Calculated properties

Formula; Symmetry; System; Method; Remark; Result
ReGe2; I4/mmm; element: Ge; PBEsol, harmonic; -; "lowest optical phonon at Γ (negative if imaginary) by PBEsol 155 cm⁻¹; highest phonon at Γ without the LO shift by PBEsol 258 cm⁻¹; lowest phonon among the waves that double the cell (negative if imaginary) by PBEsol -53 cm⁻¹; most imaginary phonon (negative, or 0 if there is none) by PBEsol -53 cm⁻¹; top of the phonon spectrum by PBEsol 262 cm⁻¹"
PaNpO2F6; R-3; -; r²SCAN; the magnetic order is undecided; magnetic moment 0.20 μB/atom